First-principles data

cubic V4Ni2N (Fd-3m), Ni 2p XPS peak, reference: NiAl, in space group 221 by r2SCAN → binding energy from the Fermi level 852.87 eV, binding energy shift 0.07 eV, initial state part of the shift 0.35 eV, screening part of the shift -0.28 eV
orthorhombic YRh3Si2 (Imma) by r2SCAN → volume 15.7 Å³ per atom
monoclinic Tc3NiP4 (Pm) by LDA → volume 12.8 Å³ per atom
tetragonal Sr2NiNbO6 (I4/m) by r2SCAN → bulk modulus 166 GPa
orthorhombic BaLaCuS3 (Pnma), at 300 K by r²SCAN+rVV10 → median speed (heat carriers along the best direction) 1.5 km/s, median lifetime (heat carriers along the best direction) 8.8 ps
triclinic KLi3GeO4 (P-1) by r2SCAN → r2SCAN gap without the coupling 4.88 eV
orthorhombic Ca5Te3O14 (Cmce) by HSE06 → electronic permittivity 3.41, refractive index 1.85, birefringence 0.029, reflectance below the gap 0.088, electronic polarisability 30.2 Å³ per formula unit
trigonal Fe2Zn (P-3m1) by PBEsol → resistivity at 300 K (a) 7.8 μΩ cm, resistivity at 300 K (c) 9.7 μΩ cm
NiPdCuSb (F-43m) by r2SCAN → mean Bader charge (Ni) -0.06 e, mean Bader charge (Pd) -0.46 e, mean Bader charge (Cu) 0.19 e, mean Bader charge (Sb) 0.32 e
CaPd3Ga2 (P6/mmm) by r2SCAN → interband ε2 (0.5 eV) 40, interband ε2 (0.75 eV) 35, interband ε2 (1 eV) 34, interband ε2 (1.25 eV) 39, interband ε2 (1.5 eV) 20, interband ε2 (2 eV) 14
C10H28N32O8 (P-1) by HSE06 → computed band gap 3.45 eV
rock-salt neodymium nitride by vdW-DF-cx → formation energy -1.54 eV per atom; vs experiment: formation enthalpy -1.69 eV/atom (rock salt)